DFT results

Q: What does DFT (r2SCAN) give for intermetallic HfNbCu in P4/nmm, tetragonal?
A: The total magnetic moment per formula unit is 0.00 μB.